Computed values

Task: estimate the r2SCAN+rVV10 result for AgPbBiSe3 (No. 156) (remark: without LO-TO splitting).
Answer: highest optical phonon frequency at Γ 168 1/cm